Computed values

GLLB-SC gives BaHfSb2O8 [#12] (-1.5% biaxial strain in the (001) plane) a calculated lowest direct band-gap energy E_dir of 5.554 eV.